[r²SCAN] Pb4S2SeTe (Pmm2), Sb_Te defect, 1 in 4: a = 4.357 Å, length of lattice vector b = 6.125 Å, unit-cell edge length c = 8.865 Å, avg. dopant–NN distance (6 neighbors) = 3.131 Å, per-atom volume change ΔV/V0 = -0.510 %
[r²SCAN] VRu2Ir (Amm2): vanadium 3d density of states at the Fermi energy per eV per vanadium atom = 1.02, ruthenium 4d density of states at the Fermi energy per eV per ruthenium atom = 0.93, iridium 5d density of states at the Fermi energy per eV per iridium atom = 0.56